[r²SCAN] ZrNiIrAl (F-43m): absolute value of the spin moment μS at the Ni site (SOC included) = 0.73 Bohr magnetons
[r2SCAN+rVV10] MnIrTe4 (P2/m, #10): absolute value of the spin moment μS at the Mn site (SOC included) = 3.69 Bohr magnetons
[r²SCAN] BaCrPu2N4 (Cmcm, #63): absolute value of the spin moment μS at the Cr site (SOC included) = 1.98 Bohr magnetons, absolute value of the spin moment μS at the Pu site (SOC included) = 3.89 Bohr magnetons, absolute value of the spin moment μS at the N site (SOC included) = 0.19 Bohr magnetons, net μ_spin (SOC) = 11.65 μB per formula unit
[r²SCAN] AcMgOsO6 (P312): absolute value of the spin moment μS at the Os site (SOC included) = 0.38 Bohr magnetons